Simulation summary

- 3R-AgInO2: DD-r2SCANH calculated widest DOS gap near the Fermi level E_F 2.231 eV, calculated HOMO-LUMO gap 2.231 eV [lab value: band gap = 1.9 eV (α, delafossite)]